TiTa5Ru6 (space group Immm) by DFT (r2SCAN) -> resistivity–mean free path product along the worst axis 16.3 ×10⁻¹⁶ Ω m²
CdZn4Se5 (space group R3m), Zn vacancy migration, ion charge: 2, path: the easiest by HSE06 on a learned potential's paths -> activation energy for migration 1.28 eV